Within HSEsol, sodium zinc antimonide (NaZnSb) [P-6m2] is found to have a cell volume (Z = 1) of 81.24 Å³.

Within PBEsol, NbP6O12 [R-3] is found to have a cell volume (hexagonal axes, 57 atoms) of 861.0 Å³ and a volume per atom of 15.11 Å³.

intermetallic TaW2Nb2 [I4/mmm] was studied in PBEsol, where its cell volume (10 atoms) equals 166.7 Å³.

the strontium copper oxide SrCu3O4 [Pm-3n] was studied in r2SCAN+U, where its cell volume equals 183.2 Å³ and its number of formula units Z equals 2.

Within BEEF-vdW, the platinum lead germanide Pt2PbGe2 [P63/mmc] is found to have a cell volume of 210.7 Å³, a number of atoms in the cell of 10 and a volume per atom of 21.07 Å³.

Within PBE+U, the europium neodymium carbide EuNdC5 [C2/c] is found to have a cell volume of 841.1 Å³, a number of atoms in the cell of 56 and a volume per atom of 15.02 Å³.

the scandium gallium nitride Sc3GaN [P63/mmc] was studied in LDA, where its cell volume equals 162.1 Å³ and its number of formula units Z equals 2.

Within revPBE, CuCd4As3 [P-6m2] is found to have a cell volume of 190.6 Å³ and a number of formula units Z of 1.

ordered Ta0.5Nb0.5Co3 [P4/mmm] was studied in MACE-MPA-0 (machine-learned potential), where its cell volume (8 atoms) equals 97.42 Å³ and its volume per atom equals 12.18 Å³.

the rubidium potassium silver chloride RbKAg2Cl6 [P-1] was studied in PBEsol (remark: doubtful: two programs disagree under PBEsol), where its cell volume (10 atoms) equals 287.7 Å³.

Within PBE, the calcium copper aluminum selenide CaCu2AlSe4 [I-42m] is found to have a cell volume (Z = 2) of 383.4 Å³.

Within WC, Cu2GaBSe4 [I-4] is found to have a cell volume (16 atoms) of 305.8 Å³.